Calculated properties

crystal, space group, theory, principal component of the electric field gradient at the silver site [×10²¹ V/m²], silver electric field gradient (EFG) asymmetry parameter
AgAu, Pmma, DFT-r2SCAN, 1.61, 0.44